DFT results

crystal  symmetry  theory  result
CdZr  P4/nmm  GGA-PBEsol  clean-limit coherence length 272 nm; electron–phonon coupling constant times mean square phonon energy 137 meV²; spread of SC gap Δ(k) over the FS 92 %; clean-limit London penetration depth 52 nm; electron-phonon-coupling-weighted log-average phonon energy 12.8 meV
KCd2  Imma  GGA-PBEsol  clean-limit coherence length 2234 nm; electron–phonon coupling constant times mean square phonon energy 31 meV²; clean-limit London penetration depth 55 nm; electron-phonon-coupling-weighted log-average phonon energy 6.6 meV
LaRhSi2  Cmcm  GGA-PBEsol  clean-limit coherence length 143 nm; electron–phonon coupling constant times mean square phonon energy 300 meV²; spread of SC gap Δ(k) over the FS 25 %; clean-limit London penetration depth 56 nm; electron-phonon-coupling-weighted log-average phonon energy 15.9 meV